* CuGaSn (F-43m): PBEsol volume of the conventional unit cell 224.5 Å³, number of atoms in the cell 12
* MgPd2CuH (P4/mmm): r2SCAN volume of the unit cell (5 atoms) 59.60 Å³
* Eu2SrIrO6 (Fm-3m): PBEsol cell volume 583.9 Å³, number of formula units Z 4, volume per atom 14.60 Å³
* YHTeSe (Pm): PET-MAD-S 1.6+D3(BJ) (machine-learned potential) conventional cell volume (8 atoms) 215.0 Å³